Simulation summary

Q: What does r2SCAN give for Eu(BF$_{4}$)Cl in Pmn2$_{1}$?
A: The ΔE$_{hull}$ is 0.0 meV atom⁻¹, the cohesive energy of the solid is 5.18 eV/atom and the volumetric mass density is 4.55 g/cm3.

Task: estimate the r2SCAN result for CdTiN$_{2}$ in Pna2$_{1}$ (fixed ZnTiN$_{2}$ cell).
Answer: theoretical electronic band gap 2.88 eV

Q: What does r2SCAN give for Nb$_{4}$SnB$_{2}$S in P$\bar{6}$m2?
A: The elastic stiffness C11 is 285 GPa, the elastic stiffness C12 is 94.0 GPa, the elastic stiffness C13 is 126 GPa, the elastic stiffness C33 is 288 GPa and the elastic stiffness C44 is 133 GPa.

Q: What does r2SCAN+U give for Fr$_{2}$AgPuBr$_{6}$ in Fm$\bar{3}$m?
A: The ΔE$_{hull}$ is 0.0 meV atom⁻¹ and the volumetric mass density is 5.66 g/cm3.

Q: What does HSE06 give for ordered Sn$_{0.1}$Ge$_{0.3}$Si$_{0.6}$ in Imm2?
A: The mean atomic volume is 22.0 A^3/atom.

Q: What does r2SCAN with spin–orbit coupling give for Mn$_{2}$NiAl in I$\bar{4}$m2?
A: The magnetization due to electron spin is 0.20 T.

Q: What does r2SCAN+rVV10 with HSE06 band edges give for a film of Si(110) on KNdTe$_{2}$(10$\bar{1}$4) (remark: 4f levels left out)?
A: The valence band offset (film relative to the substrate) is -0.0875 eV and the conduction band offset (film relative to the substrate) is -0.561 eV.

Q: What does HSE06+D3 give for Ba$_{2}$YCu$_{4}$O$_{8}$ (Y-124) in Cmmm?
A: The total magnetic moment per atom is 0.07 μB per atom.